DFT (PBEsol) run on tetragonal Rh₅InAl₄ (space group #123) (remark: without LO-TO splitting) finished: ω_max(Γ) = 403 cm-1
HSE06+D3 run on monoclinic GaSBr (space group #12), in the unit cell of AlSBr (remark: without LO-TO splitting) finished: ω_max(Γ) = 369 cm-1
hybrid DFT (HSE06) run on trigonal CsAgSnCl₆ (space group #149) (remark: without LO-TO splitting) finished: ω_max(Γ) = 301 cm-1
PET-OMAD-S (machine-learned potential) run on CsKCd2As2 (space group P4mm) (remark: without LO-TO splitting) finished: ω_max(Γ) = 166 cm-1
hybrid DFT (HSE06) run on rhombohedral Cd₄HgSe₅ (space group #160) (remark: without LO-TO splitting) finished: ω_max(Γ) = 197 cm-1
DFT (PBEsol) run on orthorhombic TiNbRu₃Ga (space group #38), uniaxially strained by -1.5% along [001] (remark: without LO-TO splitting) finished: ω_max(Γ) = 285 cm-1
DFT (r2SCAN) run on hexagonal Ca₂Mg₂CuP₃ (space group #194) (remark: without LO-TO splitting) finished: ω_max(Γ) = 364 cm-1
DFT (PBEsol) run on PdS2F (space group C2221) (remark: without LO-TO splitting) finished: ω_max(Γ) = 575 cm-1
DFT (r2SCAN) run on orthorhombic SrRh₂B₂ (space group #70) (remark: without LO-TO splitting) finished: ω_max(Γ) = 740 cm-1
DFT (r2SCAN) run on cubic Ta₈CN₇ (space group #225) (remark: has imaginary modes; without LO-TO splitting) finished: ω_max(Γ) = 703 cm-1
DFT (r2SCAN) run on orthorhombic Mg(OH)F (space group #62) (remark: without LO-TO splitting) finished: ω_max(Γ) = 3814 cm-1
hybrid DFT (HSE06) run on trigonal CaInGeH (space group #156) (remark: without LO-TO splitting) finished: ω_max(Γ) = 1171 cm-1
PET-OMat-S+D3(BJ) (machine-learned potential) run on Y3Sc2Al2N7 (space group I4/mmm) (remark: without LO-TO splitting) finished: ω_max(Γ) = 809 cm-1
DFT (PBEsol) run on trigonal Y₂Pt₃NiAl₂ (space group #156) (remark: without LO-TO splitting) finished: ω_max(Γ) = 314 cm-1
DFT (r2SCAN) run on tetragonal OsGa₃ (space group #136) (remark: without LO-TO splitting) finished: ω_max(Γ) = 307 cm-1
DFT (PBEsol) run on monoclinic Cu₂CdIn₂Se₅ (space group #8) (remark: without LO-TO splitting) finished: ω_max(Γ) = 222 cm-1
DFT (PBEsol) run on orthorhombic SrCaIr₂Fe₂Sn₄ (space group #21) (remark: not the ground state; without LO-TO splitting) finished: ω_max(Γ) = 223 cm-1
SevenNet-0 (machine-learned potential) run on tetragonal HfIn₂Al (space group #119) (remark: without LO-TO splitting) finished: ω_max(Γ) = 204 cm-1
DFT (r2SCAN) run on Cs2Bi2O5 (space group P1), -1.5% uniaxial strain along [100] (remark: doubtful: this method may have relaxed the cell to another structure than the given one; without LO-TO splitting) finished: ω_max(Γ) = 611 cm-1
DFT (r2SCAN) run on monoclinic AgIrF₅ (space group #15) (remark: without LO-TO splitting) finished: ω_max(Γ) = 598 cm-1
HSEsol run on monoclinic Mg₂HgTe₃ (space group #9) (remark: without LO-TO splitting) finished: ω_max(Γ) = 268 cm-1
r²SCAN+U run on rhombohedral MnTi(BO₃)₂ (space group #148) (remark: without LO-TO splitting) finished: ω_max(Γ) = 1222 cm-1
DFT (PBEsol) run on W2MoPt (space group Pmmm) (remark: without LO-TO splitting) finished: ω_max(Γ) = 223 cm-1
DFT (r2SCAN) run on tetragonal Cu₂ZnGeTe₄ (space group #82), -1.5% equibiaxial strain in (001) (remark: without LO-TO splitting) finished: ω_max(Γ) = 218 cm-1